Simulation summary

At the r²SCAN+U level, K2TlPu3O12 (space group R-3m) shows a mean Bader charge on potassium atoms of 0.92 e, a mean Bader charge on thallium atoms of 0.83 e, a mean Bader charge on plutonium atoms of 2.80 e and a mean Bader charge on oxygen atoms of -0.92 e.
At the r²SCAN+rVV10 level, Ca(111) on a Sc₂O₃(110) substrate shows a separation between the metal and substrate slabs of 1.83 Å.
At the hybrid DFT (HSE06) level, Sr₃BN₃ (space group P6₃/m) shows a computed E_gap of 1.6 eV.
According to r²SCAN with HSE06 band edges, Hf₅Ge₃/Si(110) has an n-SBH of 0.647 eV and a p-SBH of 0.472 eV.